LiTlFe₂Cl₈ [C2/m] by r2SCAN+U+rVV10 => electron density-of-states effective mass 17 m0, effective density of states in the conduction band at room temperature 1.8e+21 per cm³, gap to the next-higher conduction band in the same spin channel 0.00 eV, mh 4.3 m0, mdh* 5.3 m0, valence band effective density of states Nv at room temperature 3e+20 per cm³
In₂AlGaN₃As [P3m1], 2 + 2 superlattice by r²SCAN => density ρ 5.783 g/cm³, mean NN distance 2.047 Å, unit cell dimension a 3.551 Å, lattice parameter c 23.31 Å, mean nearest-neighbour distance of Ga 1.931 Å, mean nearest-neighbour distance of Al 1.866 Å
alpha-Al2O3 [R-3c], N on O's site next to interstitial H by PBE0 => (+1/+2) defect level above the top of the valence band 1.20 eV, (0/+1) defect level above the top of the valence band 1.36 eV, (-2/0) defect level above the top of the valence band 7.26 eV
V₃MnIr₄ [Cmmm] by r²SCAN => elastic constant C11 386 GPa, elastic constant C12 193 GPa, elastic constant C13 223 GPa, elastic constant C22 365 GPa, elastic constant C23 189 GPa, elastic constant C33 342 GPa
Pa4TiMo [P6/mmm] by PBEsol => bulk modulus 134 GPa
C₂H₈AsNO₃ [P2₁] by r2SCAN+rVV10 => me* 2.50 m0
AgScMo2O8 [P-3m1], holes by r2SCAN+SOC (remark: The holes are so heavy that they may hop rather than move in bands, which the calculation assumes) => Seebeck coefficient (1e+18 cm⁻³ doping, 900 K) 864 uV/K, Seebeck coefficient (1e+19 cm⁻³ doping, 900 K) 666 uV/K, Seebeck coefficient (1e+20 cm⁻³ doping, 900 K) 467 uV/K, Seebeck coefficient (1e+21 cm⁻³ doping, 900 K) 266 uV/K
Ge₂TeSe [Pm], (100) surface plane, outermost layer Ge, subsurface Se by r2SCAN+rVV10 => vacuum work function 3.97 eV
Cr5Te6Se2 [C2/m] by r²SCAN => theoretical Eg 0.00 eV
geikielite (MgTiO3) [R-3], Ti vacancy by r2SCAN with HSE06 band edges => unpaired electron number in the q = +4 state 0.00, unpaired electron number in the q = +3 state 1, unpaired electron number in the q = +2 state 0.00, unpaired electron number in the q = +1 state 1, unpaired electron number in the q = 0 state 0.00, unpaired electron number in the q = -3 state 1
A15 V₃Pt [Pm3̄n], palladium replacing vanadium, 1 in 24 by vdW-DF2 => D(E) averaged from about 0.4 eV below to about 0.4 eV above EF 1.208 states/eV per atom
RbK3O(NO2)2 [Immm] by HSE06 => theoretical Eg 1.39 eV
Am(SO₄)(OH) [P2₁/c] by r²SCAN => electric field gradient Vzz at H 4.06 ×10²¹ V/m², asymmetry parameter of the electric field gradient at H 0.02, magnitude of e²qQ/h at the H site 0.281 MHz, highest zero-field quadrupole resonance frequency of the H nuclei 0.212 MHz, electric field gradient Vzz at S 1.50 ×10²¹ V/m², asymmetry parameter of the electric field gradient at S 0.47
amorphous SiO2/largely crystalline HfO2 with an oxide layer of 50% B and 50% Mg by r²SCAN (remark: a learned potential made the glass) => threshold voltage shift -0.230 V, change in thickness on adding the layer 1.833 Å, E_form per cation w.r.t. crystalline oxide 0.090 eV
Np₂ZrS₆ [C2/m] by r2SCAN+rVV10 => heat of formation -1.77 eV/atom
SrLaPd4 [F-43m] by r²SCAN => bulk modulus 102 GPa
h-HoMnO₃ by PBEsol (remark: in its own antiferromagnetic order; 4f moments left out) => net spin moment 0.00 μB/atom
ZnBeS₂ [R3m] by r²SCAN => heat of formation -1.05 eV/atom
CaMg₃Al₈ [P3m1], gallium replacing aluminum (site 4 of 4), 1 in 24 by LDA => D(E) averaged from about 0.4 eV below to about 0.4 eV above EF 0.425 states/eV per atom
LaZr₂N₃ [Immm] by r²SCAN => density ρ 7.21 g/cm³, cohesive energy 6.63 eV/atom, DOS at EF 0.307 per eV per atom
Fe₆O₅F₇ [P1] by r2SCAN+U => elastic constant C11 178 GPa, elastic constant C12 123 GPa, elastic constant C13 116 GPa, elastic constant C22 210 GPa, elastic constant C23 104 GPa, elastic constant C33 252 GPa
1T''-NbTe₂, (401̄) surface plane, outermost layer Te, subsurface Te, Te, Nb and Nb by r2SCAN+rVV10 => vacuum work function 5.17 eV
galenobismutite (PbBi₂S₄) by r2SCAN+rVV10 => elastic shear modulus 22.5 GPa, modulus of elasticity in tension 55.1 GPa, Poisson's ratio σ 0.23, density ρ 7.15 g/cm³, modulus of hydrostatic compression 25.9 GPa, universal anisotropy factor AU 1.9; vs observed: density 7.19 g/cm³ (galenobismutite, X-ray density, X-ray cell), bulk modulus 43.9 GPa (galenobismutite, single crystal, single-crystal X-ray diffraction)
La6Co13Bi [I4/mcm] by r²SCAN => heat of formation -0.15 eV/atom
Fe₆NiGe [C2/m] by r²SCAN => elastic constant C46 -41.5 GPa
RhPt₅In₂ [Pbam] by r²SCAN => density of states at the Fermi energy including spin-orbit interaction 0.86 per eV per atom
Ca₄Nb₂O₉ [P2₁/c], niobium vacancy, site 4e at 0.33 0.51 0.16 by r2SCAN with HSE06 band edges => unpaired electron number in the q = +3 state 0.00, unpaired electron number in the q = +2 state 1, unpaired electron number in the q = +1 state 0.00, unpaired electron number in the q = -1 state 0.00, unpaired electron number in the q = -2 state 1, unpaired electron number in the q = -3 state 0.00
MgGa2Te4 [R-3m], at 300 K by r2SCAN+rVV10 => median group velocity vg of the heat carriers in the direction of maximum thermal conductivity 1.4 km/s, median phonon lifetime (heat-carrying modes, κ_max direction) 17 ps
CrTaO₄ [P4̄2₁m] by PBEsol+U => static εr 26.0; vs observed: CrTaO4 (P42/mnm): static permittivity 9.7 (ceramic, at 4 GHz)
FeTa2S6 [Cm], holes by r2SCAN+SOC (remark: The undoped crystal's own electrons and holes change the coefficient by 10 μV/K or more up to 10¹⁸ per cm³ at 900 K, and the second set's often at heavier doping and lower temperature too. Those values hang on the gap, and on giving electrons and holes the same relaxation time. r2SCAN usually makes a gap too narrow) => maximum power factor divided by relaxation time at room temperature 8.9 ×10¹⁰ W/(m K² s), maximum power factor divided by relaxation time at 600 K 19 ×10¹⁰ W/(m K² s), maximum power factor divided by relaxation time at 900 K 29 ×10¹⁰ W/(m K² s)
amorphous Al0.5Ga0.5O1.09N0.27 on GaN by r2SCAN with hybrid band edges (remark: a learned potential made the glass; this method failed a lab check: barrier for electrons) => ΔEc (Al₀.₅Ga₀.₅O₁.₀₉N₀.₂₇ relative to GaN) 1.21 eV
CdC10N2H8I2 [Cmmm] by r2SCAN+SOC => undoped electrical conductivity over relaxation time at 900 K 0.00019 ×10¹⁸ per Ω m s